First-principles data

Q: What does r2SCAN give for CaRhIrP2 (C2/m)?
A: The density of states at the Fermi level with spin-orbit coupling is 0.39 per eV per atom and the cohesive energy E_c including the spin-orbit interaction is 5.06 eV atom⁻¹.